Simulation summary

With rSCAN, we obtain for a neutral Ar interstitial defect in YSc2InN4 (space group Pmmm) (32-atom cell, from the pure elements) (remark: doubtful: it includes the strain energy of another functional's geometry) an E_form of 9.54 eV.

With optB86b-vdW, we obtain for a neutral Ta vacancy defect (site 2 of 3) in Ta3TiVC5 (space group R3m) (40-atom cell, from the pure elements) (remark: doubtful: it includes the strain energy of another functional's geometry) an E_form of 5.79 eV.

With r2SCAN meta-GGA, we obtain for a neutral Cu interstitial defect in LaSe2 (space group C2/m) (24-atom cell, Se-rich) an E_form of 1.98 eV.

With r²SCAN+rVV10, we obtain for a neutral vanadium antisite on the Co site in CoVS3 (space group P2_1/m) (30-atom cell, from the pure elements) (remark: doubtful) an E_form of -1.63 eV.

With r2SCAN meta-GGA, we obtain for a neutral Cs vacancy defect in Cs2LuAgCl6 (space group Fm-3m) (40-atom cell, from the pure elements) an E_form of 5.38 eV.

Calculations on a neutral In vacancy in InTi4N3 (space group P63/mmc) (In-rich) with r2SCAN meta-GGA yield an E_form of 1.89 eV.

With DFT (PBEsol), we obtain for a neutral Pd vacancy defect (site 1 of 5) in CrPd12Bi3 (space group P4/mmm) (32-atom cell, from the pure elements) an E_form of 1.85 eV.

Calculations on a neutral Al vacancy in Al4PAsSb2 (space group I-4) (40-atom cell, from the pure elements) with DFT-LDA (remark: doubtful: it includes the strain energy of another functional's geometry) yield an E_form of 3.70 eV.

With DFT (PBEsol), we obtain for a neutral B vacancy defect (site 1 of 2) in huntite-type YbAl3B4O12 (40-atom cell, from the pure elements) an E_form of 11.22 eV.

Calculations on a neutral S vacancy defect (site 2 of 5) in Hf3ZrS5Te3 (space group Pm) (24-atom cell, from the pure elements) with HSE06+D3(BJ) (remark: doubtful: it includes the strain energy of another functional's geometry) yield an E_form of 4.69 eV.

With DFT-LDA, we obtain for a neutral S vacancy defect (site 3 of 5) in Hf2ZrTi2S10 (space group P-3m1) (45-atom cell, from the pure elements) (remark: doubtful: it includes the strain energy of another functional's geometry) an E_form of 4.02 eV.

Calculations on a neutral H interstitial defect in ScCu8Sn3 (space group P3m1) (36-atom cell, from the pure elements) with PET-OMat-S (machine-learned potential) yield an E_form of 0.17 eV.